Within DFT (r2SCAN), Pt2CuAl in P3m1 is found to have a cell volume V of 56.77 Å³, a number of atoms in the cell of 4 and a volume per atom of 14.19 Å³.
Cu2Pt5Zr in I4/mmm, no. 139 was studied in EAM (force field), where its volume of the unit cell equals 237.9 Å³, its number of atoms in the cell equals 16 and its volume per atom equals 14.87 Å³.
AlBa3P3 in Cmce, no. 64 was studied in r²SCAN+rVV10, where its unit cell volume equals 1694 Å³ and its number of formula units Z equals 8.
Within PET-OMAD-S (machine-learned potential), Pb2SeSnTe2 in P-3m1, no. 164 is found to have a cell volume (6 atoms) of 185.5 Å³ and a volume per atom of 30.91 Å³.
Within DFT (PBEsol), InN2Sc3Zn2 in Amm2, no. 38 is found to have a unit cell volume of 244.6 Å³, a number of formula units Z of 2 and a volume per atom of 15.29 Å³.
Within DFT (r2SCAN), rutile O2Ti is found to have a unit cell volume of 62.40 Å³, a number of formula units Z of 2 and a volume per atom of 10.40 Å³.
CoNi2Ga in P4/mmm was studied in OFR2, where its volume of the unit cell equals 44.28 Å³ and its number of formula units Z equals 1.
As2S2Se in R3m, no. 160 was studied in HSE06+D3(BJ), where its cell volume (hexagonal axes) equals 297.7 Å³ and its number of atoms in the cell equals 15.